DFT results

r²SCAN+rVV10 run on amorphous Si78C22 at 2.225 g/cm³ (remark: a learned potential made the glass) finished: Young's modulus E = 120.860 GPa, average bond length = 2.192 angstrom, formation energy E_f = 0.307 eV/atom, pressure (−Tr(σ)/3) = -5.416 GPa
HSE06 run on KRb4AuO2Te (P4/mmm) finished: elastic stiffness constant C44 = 7.56 GPa, energy relative to the composition-weighted average of K5AuO2Te and Rb5AuO2Te in their P4/mmm forms = 5.570 meV atom⁻¹, Poisson's ratio (Hill) = 0.299, longitudinal sound velocity vl (polycrystalline) = 2.922 km s⁻¹, transverse sound velocity vt of the polycrystalline aggregate = 1.564 km s⁻¹, Debye temperature from elastic wave velocities = 161.3 K
r²SCAN run on HoPd2Al3 (P6/mmm) finished: volume = 17.3 Å3/atom
r²SCAN run on Ho2S3 (Pnma) finished: mean on-site interatomic force constant (IFC) for Ho = 134 N/m, mean on-site interatomic force constant (IFC) for S = 119 N/m
r²SCAN+rVV10 run on MnOs2O8 (P-1) finished: main component Vzz of the EFG tensor at Mn = 1.33 ×10²¹ V/m², absolute value of the nuclear quadrupole coupling constant of manganese = 10.6 MHz, max. NQR freq. (Mn) = 3.12 MHz
r²SCAN+SOC run on Mo3Pt (P2/m) finished: theoretical band gap Eg = 0.00 eV [observed: Mo3Pt (phase not stated): band gap 0 eV (a metal, no gap)]
PBEsol run on BaSr5SSe3Te2 (Cm) finished: average ε∞ = 5.671, directionally averaged long-wavelength refractive index = 2.381
HSE06 run on Sr3Al2Sb4 (C2/c) finished: theoretical Eg (direct) = 1.18 eV, theoretical band-gap energy (incl. SOC) = 0.97 eV, theoretical minimum direct band gap with spin-orbit coupling = 1.08 eV